Calculated properties

Li2CuHgCl6 (space group P1)
functional: r²SCAN
volume: 21.9 Å³ per atom

CaAg2Si2 (space group I4/mmm), -2.4% (100) biaxial strain
functional: SevenNet-0 (machine-learned potential)
volume: 19.1 Å³ per atom

BaSr2MnO5 (space group I4/mcm)
functional: r2SCAN+U shifted to the HSE06 gap
refractive index at 589 nm (across c): 2.05
refractive index at 589 nm (along c): 2.19

LaAuOS (space group Cmme)
functional: r2SCAN+SOC
r2SCAN gap with the coupling: 1.11 eV

Zr4Al11Si (space group Pmmm)
functional: r²SCAN
shear modulus: 87.0 GPa
Young's modulus: 207 GPa
Poisson ratio: 0.19
density: 4.21 g/cm³
hydrostatic bulk modulus: 112 GPa
universal anisotropy index: 0.07

K2ZrRuO6 (space group Amm2)
functional: r²SCAN
formation energy: -2.02 eV per atom

CsAuI6 (space group P-1)
functional: r2SCAN+rVV10
cohesive energy: 2.17 eV/atom
density: 5.44 g/cm³
formation energy with spin-orbit coupling: -0.495 eV/atom

Zn3FeInO6 (space group R3m)
functional: r2SCAN+U
shear modulus: 52.8 GPa
Young's modulus: 143 GPa
Poisson ratio: 0.35
density: 5.88 g/cm³
hydrostatic bulk modulus: 164 GPa
universal anisotropy index: 0.21

Li15Ge4 (space group I-43d)
functional: r²SCAN
elastic constant (C11): 46.2 GPa
elastic constant (C12): 20.8 GPa
elastic constant (C44): 27.9 GPa

RbAuPo (space group Pmma)
functional: r2SCAN+rVV10
elastic constant (C44): 4.8 GPa
elastic constant (C55): 20.0 GPa
elastic constant (C66): 10.9 GPa

LiScPdGe (space group F-43m), T/K = 300
functional: r²SCAN
frequency below which heat is carried (50%): 66 cm-1
frequency below which heat is carried (90%): 121 cm-1

double perovskite K2LiInF6
functional: r²SCAN
electrons per atom (filled shells, K 3p): 6.0
band centre from the valence band top (filled shells, K 3p): -9.37 eV
electrons per atom (filled shells, In 5s): 0.4
band centre from the valence band top (filled shells, In 5s): -3.74 eV
electrons per atom (filled shells, In 5p): 0.6
band centre from the valence band top (filled shells, In 5p): -2.06 eV

Mg2Pd2InGa (space group Pmc2_1)
functional: r²SCAN
unscreened plasma energy of free electrons: 5.36 eV
least unscreened plasma energy over polarisations: 4.43 eV
lowest plasmon: 11.93 eV
plasmonic quality −ε1/ε2 at 633 nm: 0.58
sunlight absorbed by an opaque piece: 30 %
daylight through a 10 nm film: 27 %

VMnFeGa (space group P4_2/mmc)
functional: PBEsol+DMFT
largest lasting moment of a d shell in the paramagnet: 0.810 μB
largest instantaneous moment of a d shell: 2.086 μB
mass enhancement of the quasiparticles: 1.770

Sr3Ga2P4 (space group C2/c)
functional: r²SCAN
mean longitudinal polar phonon: 31 meV

NiMo6S8 (space group P-1), double counting: fixed, bands: pbesol, kelvin: 600
functional: PBEsol+DMFT at 600 K with a fixed double counting
magnetic ions' share of the states at the poorer edge of the gap by DMFT, taken as 0 if there is no gap or a wide band sets it: 0.00 %